Computed values

At the PBEsol+DMFT level, MgTi2Ta (Cmmm, no. 65) (fixed MgSc2Ta cell) shows an electronic specific heat coefficient Cel/T of 13.240 mJ/(mol K²).
According to PBEsol+DMFT, V5Ge3 (P63/mcm, no. 193) ((0001) biaxial strain, ε = -3%) has an electronic specific heat coefficient Cel/T of 32.224 mJ/(mol K²).
According to PBEsol+DMFT, VMo (Cmmm, no. 65) has an electronic specific heat coefficient Cel/T of 4.624 mJ/(mol K²).
At the PBEsol+DMFT level, TaRu2Ge (Fm-3m, no. 225) shows an electronic specific heat coefficient Cel/T of 13.540 mJ/(mol K²).